DFT results

Formula & Space group & Method & Result \\
\hline
ScPu$_{2}$Br$_{6}$ & C2/m & r2SCAN+rVV10 & Sc magnetic moment 0.48 μB; Pu magnetic moment 5.32 μB \\
MnRhPd$_{6}$ & C2/m & DFT (r2SCAN) & Rh magnetic moment 1.18 μB \\
Na2CuF4 & P21/c & DFT (r2SCAN) & Cu magnetic moment 0.77 μB \\
Ba4Co2S4I5 & I4/m & r2SCAN+rVV10 & S magnetic moment 0.05 μB \\
Y5Rh2O12 & C2/m & DFT (r2SCAN) & Rh magnetic moment 0.70 μB \\
CePuO$_{4}$ & R$\bar{3}$m & r2SCAN+U & Ce magnetic moment 0.04 μB; Pu magnetic moment 3.64 μB \\
ZrMn$_{2}$Ga$_{5}$ & I4/mmm & DFT (r2SCAN) & Zr magnetic moment -0.06 μB; Mn magnetic moment 3.27 μB \\
HfNi$_{4}$Ru & F$\bar{4}$3m & DFT (r2SCAN) & Hf magnetic moment -0.16 μB; Ni magnetic moment 0.55 μB; Ru magnetic moment 1.01 μB \\